Computed values

HSE06 with independent particles predicts that kesterite ZnAg2GeS4 has an electronic permittivity by independent particles on HSE06's bands of 5.71 and an absorption coefficient at 248 nm on HSE06's bands of 45.16 per μm.